## GaAl2Sb3 [I-4m2, No. 119]
DFT-r2SCAN results
magnetic moment: 0.00 μB/formula unit

## Rb2LiCrS4 [Fddd, No. 70]
r2SCAN+rVV10 results
magnetic moment: 1.00 μB/formula unit

## Mg3Mn2SnBr18 [P-1, No. 2]
DFT-r2SCAN results
remark: another spin order may be lower
magnetic moment: 6.0 μB/formula unit

## AgCuFeF6 [C2/c, No. 15]
r2SCAN+U results
magnetic moment: 0.00 μB/formula unit

## La3MnBr3 [Pm-3m]
WC results
remark: not the ground state
magnetic moment: 1.67 μB/formula unit

## MnFe8Pt3Pd4 [P4mm, No. 99]
optB88-vdW results
remark: another spin order may be lower
magnetic moment: 27.95 μB/formula unit

## Ba2Ag2PbBi2Te4 [P-3m1]
r2SCAN+rVV10 results
magnetic moment: 0.00 μB/formula unit

## RbLiSc2O4 [R3m]
DFT-r2SCAN results
magnetic moment: 0.00 μB/formula unit

## tetragonal Ba2GdTaO6
DFT-r2SCAN results
magnetic moment: 7.0 μB/formula unit

## Tl2Np2ZrSe6 [C2/m]
r2SCAN+rVV10 results
magnetic moment: 8.00 μB/formula unit

## Mo2Mn [I4/mmm, No. 139]
DFT-r2SCAN results
remark: not the ground state
magnetic moment: 2.20 μB/formula unit

## BiCuSCl2 [Cmcm, No. 63]
DFT-PBE results
magnetic moment: 0.00 μB/formula unit

## Ni7Cu2 [P-31m, No. 162]
DFT-r2SCAN results
magnetic moment: 4.65 μB/formula unit

## RbLiTeO3 [R3, No. 146]
DFT-PBE results
magnetic moment: 0.00 μB/formula unit

## CaYAgS3 [C2/m, No. 12]
r2SCAN+rVV10 results
magnetic moment: 0.00 μB/formula unit

## Ag11Cd6HfSn5MoTe12Se12 [P1, No. 1]
r2SCAN+rVV10 results
remark: the magnetic order is undecided
magnetic moment: 1.00 μB/formula unit

## Ba2AcTaO6 [I4/m, No. 87]
DFT-r2SCAN results
magnetic moment: 0.00 μB/formula unit

## LaCoGa2Ge [I4mm]
DFT-r2SCAN results
magnetic moment: 0.00 μB/formula unit

## Ti13Rh8Al9 [R3m, No. 160]
DFT-r2SCAN results
magnetic moment: 0.41 μB/formula unit

## CsK(ClO4)2 [Pm]
DFT-HSE06 results
magnetic moment: 0.00 μB/formula unit

## HgCd [P6_3/mmc, No. 194]
r2SCAN+rVV10 results
magnetic moment: 0.00 μB/formula unit

## changchengite (BiIrS)
DFT-r2SCAN results
magnetic moment: 0.00 μB/formula unit

## Fe3Ni5 [Cmmm, No. 65]
DFT-PBEsol results
magnetic moment: 11.03 μB/formula unit

## Ba2SnPoO6 [I4/m, No. 87]
r2SCANh results
magnetic moment: 0.00 μB/formula unit

## CoPt4Fe3 [I4/mmm, No. 139]
DFT-r2SCAN results
remark: not the ground state
magnetic moment: 10.93 μB/formula unit

## antiperovskite Sc3InN [Pm-3m]
r2SCAN+rVV10 results
magnetic moment: 0.00 μB/formula unit

## CoNi4Zn2Si8 [I4/mmm]
DFT-PBEsol results
magnetic moment: 0.00 μB/formula unit

## full-Heusler MnRu2Ge
DFT-PBE results
remark: other calculations of this phase find no net moment
magnetic moment: 3.05 μB/formula unit

## LaIr3PtBe4 [P4/nmm]
DFT-r2SCAN results
magnetic moment: 0.00 μB/formula unit

## TlCo2O4 [P2/m, No. 10]
r2SCAN+U results
magnetic moment: 0.00 μB/formula unit

## AgRh3 [Pm-3m, No. 221]
DFT-PBE results
remark: doubtful; another spin order may be lower
magnetic moment: 0.66 μB/formula unit

## Ti2NbMo2 [R-3m]
DFT-r2SCAN results
magnetic moment: 0.3 μB/formula unit